Formula & Symmetry & Method & Result \\
\hline
Fe3O(HPO4)2(OH)3 & No. 8 & r²SCAN+U+rVV10 & gain of the lowest order found, collinear or not, over the try's own 9.0 meV per magnetic atom; gain of a non-collinear order with the crystal held 8.0 meV per magnetic atom; angle between the nearest spins that lie on no one line 129 °; gain of a non-collinear order over the lowest collinear one 9.0 meV per magnetic atom; gain of a non-coplanar order over the lowest flat or collinear one 0.0 meV per magnetic atom; lead of the lowest order, collinear or not, over parallel spins 125 meV per magnetic atom \\
NaCuMn3Se4 & No. 215 & r²SCAN & gain of the lowest order found, collinear or not, over the try's own 10.7 meV per magnetic atom; gain of a non-collinear order with the crystal held 10.5 meV per magnetic atom; angle between the nearest spins that lie on no one line 120 °; gain of a non-collinear order over the lowest collinear one 9.9 meV per magnetic atom; gain of a non-coplanar order over the lowest flat or collinear one 0.0 meV per magnetic atom; lead of the lowest order, collinear or not, over parallel spins 102 meV per magnetic atom \\
Cu5FeRh6O13 & P-6m2 & r²SCAN+U & gain of the lowest order found, collinear or not, over the try's own 21.8 meV per magnetic atom; gain of a non-collinear order with the crystal held 26.2 meV per magnetic atom; angle between the nearest spins that lie on no one line 120 °; gain of a non-collinear order over the lowest collinear one 21.8 meV per magnetic atom; gain of a non-coplanar order over the lowest flat or collinear one 0.0 meV per magnetic atom; magnetisation with spins free to turn 0.00 T \\